cubic CuBe (space group Pm-3m, No. 221) by r2SCAN => cell volume V 19.08 Å³, number of formula units Z 1
tetragonal Ga2SrS4 (space group I-4, No. 82) by r2SCAN => cell volume V 342.6 Å³, number of atoms in the cell 14, volume per atom 24.47 Å³
hexagonal Sn3PtRh2Y3 (space group P-62m, No. 189) by r2SCAN => cell volume V 191.1 Å³, number of atoms in the cell 9
orthorhombic VZr2HfO8 (space group Pmm2, No. 25) by PBE => cell volume V 131.7 Å³, number of atoms in the cell 12
trigonal Hf4Si2CN (space group P-3m1, No. 164) by LDA => cell volume V (Z = 1) 115.8 Å³
orthorhombic Cu2MgO4 (space group Pmna, No. 53) by PET-OMAD-S (machine-learned potential) => cell volume V (Z = 2) 145.8 Å³, volume per atom 10.42 Å³
B1 MgO by r2SCAN+rVV10 => cell volume V 73.32 Å³, number of formula units Z 4
NaCu3Re6Te3S8 (space group R-3c) by r2SCAN => cell volume V (hexagonal axes, Z = 6) 2972 Å³
trigonal V2YO6 (space group P-31m, No. 162) by PET-OMat-S (machine-learned potential) => cell volume V 107.1 Å³, number of atoms in the cell 9
Ru3Sn (space group Cmcm) by LDA => cell volume V 237.0 Å³, number of atoms in the cell 16, volume per atom 14.81 Å³
demicheleite-(I) (BiSI) (space group Pnma, No. 62) by r2SCAN+rVV10 => cell volume V (Z = 4) 403.9 Å³
monoclinic VTi3O6 (space group Pm, No. 6) by PET-OMat-S (machine-learned potential) (remark: doubtful: it relaxed to a cell whose proportions differ from the given one's by over 8%) => cell volume V 114.9 Å³, number of formula units Z 1